{"formula": "Fe2P-type barium dichloride", "xc": "MACE-MPA-0+D3(BJ) (machine-learned potential)", "volume of the unit cell (9 atoms) [Å³]": 263.2}